Crystal, Space group, Case, Method, Remark, Result
ScPd2Au8, C2/m, -, r2SCAN, -, interband ε2 (3 eV) 11; interband ε2 (5 eV) 6.5
ordered Mg0.2Cd0.8S, I-4, -, r²SCAN+rVV10, -, highest phonon frequency 369 cm-1; highest longitudinal phonon frequency at gamma 369 cm-1; mean phonon frequency 191 cm-1; Debye temperature of the mean phonon frequency 366 K; widest phonon gap 52 cm-1; zero point energy 35.5 meV/atom
LuP3O9, Cc, -, r2SCAN, signs depend on the cell's orientation, Pockels coefficient (r51) 0.17 pm/V; Pockels coefficient (r53) 0.17 pm/V; Pockels coefficient (r62) 0.14 pm/V; Pockels coefficient (r31) 0.06 pm/V
α-Mg3As2, -, As_i, HSE06, further charges may be stable, transition level above valence band (0/-1) 0.94 eV; transition level below conduction band (0/-1) 1.11 eV